Computed values

* tetragonal GeNi5Zn2 (#139): DFT-r2SCAN mean Bader basin volume (Ni) 11.1 Å³, mean Bader basin volume (Zn) 11.1 Å³, mean Bader basin volume (Ge) 12.6 Å³